Computed values

Within revPBE, cubic Co₇Ge₆Zr₄ (Im-3m) is found to have a unit cell volume of 497.1 Å³, a number of atoms in the cell of 34 and a volume per atom of 14.62 Å³.

Within DFT (PBEsol), cubic Mn₃S₄Sc (Pm-3m) (remark: not the ground state) is found to have a unit cell volume (8 atoms) of 128.7 Å³.

tetragonal Co₂Ga₃Ti₃ (P4/mmm) was studied in DFT (r2SCAN), where its volume of the conventional unit cell equals 112.7 Å³ and its number of formula units Z equals 1.

orthorhombic CuO₂Sr was studied in HISS, where its volume of the conventional unit cell equals 219.6 Å³ and its number of formula units Z equals 4.

tetragonal In₂PtSe₅ (I-4m2) was studied in r2SCAN+rVV10, where its unit cell volume equals 3267 Å³, its number of atoms in the cell equals 128 and its volume per atom equals 25.52 Å³.

In4Ga2As3Sb3 (P3m1) was studied in rev-vdW-DF2, where its unit-cell volume (Z = 1) equals 374.1 Å³ and its volume per atom equals 31.18 Å³.

Within rev-vdW-DF2, CdI2-type SiS2 (P-3m1) is found to have a cell volume of 54.56 Å³ and a number of atoms in the cell of 3.

orthorhombic Pd₃Ta (Pmmn) was studied in EAM (force field), where its volume of the conventional unit cell (8 atoms) equals 126.4 Å³.

orthorhombic HfPd (Cmcm) was studied in DFT (PBEsol), where its cell volume V (8 atoms) equals 144.6 Å³.

Within DFT (LDA), MgMoO4 (P21/c) is found to have a cell volume V (24 atoms) of 634.8 Å³.

AlB2-type CaSi2 (P6/mmm) was studied in DFT (r2SCAN), where its volume of the conventional unit cell (3 atoms) equals 60.93 Å³.

Within hybrid DFT (HSE06), rhombohedral Cd₄MgTe₅ (R3m) is found to have a unit cell volume (hexagonal axes) of 1051 Å³, a number of formula units Z of 3 and a volume per atom of 35.02 Å³.

Within DFT (PBEsol), Ga7AlP8 (P3m1) is found to have a unit cell volume of 322.2 Å³ and a number of formula units Z of 1.

Mg5CdTe6 (Pm) was studied in DFT (PBEsol), where its volume of the conventional unit cell (12 atoms) equals 402.0 Å³.

tetragonal Au₂CuSe₄Ta (P-42m) was studied in r2SCAN+D4, where its cell volume (8 atoms) equals 204.6 Å³.

cubic RbPbI3 (Pm-3m) was studied in DFT (LDA), where its conventional cell volume equals 236.2 Å³ and its number of atoms in the cell equals 5.

monoclinic BiO₂ (C2/c) was studied in r2SCAN+rVV10, where its cell volume (24 atoms) equals 335.8 Å³.

Within DFT (r2SCAN), YRh2B6 (Immm) is found to have a conventional cell volume of 180.4 Å³, a number of atoms in the cell of 18 and a volume per atom of 10.02 Å³.

Within r2SCAN+D3(BJ), monoclinic Pt₄S₅Te₃ (Pm) is found to have a cell volume V of 250.6 Å³ and a number of atoms in the cell of 12.

orthorhombic Ir₅Re (Cmmm) was studied in DFT (PBEsol) (remark: doubtful: it relaxed to a cell whose proportions differ from the given one's by over 8%), where its unit cell volume equals 169.3 Å³ and its number of formula units Z equals 2.

RbNaS (F-43m) was studied in DFT (r2SCAN), where its unit cell volume equals 387.3 Å³ and its number of atoms in the cell equals 12.

Within PET-MAD-S 1.6 (machine-learned potential), trigonal F₆InSc (P-3m1) is found to have a cell volume of 99.42 Å³ and a number of atoms in the cell of 8.

Within DFT (PBE), SiO2 (I4/mcm) is found to have a cell volume (Z = 4) of 178.3 Å³.

Within DFT (PBEsol), tetragonal Ir₃NbW₂ (P4/mmm) is found to have a conventional cell volume of 90.04 Å³, a number of formula units Z of 1 and a volume per atom of 15.01 Å³.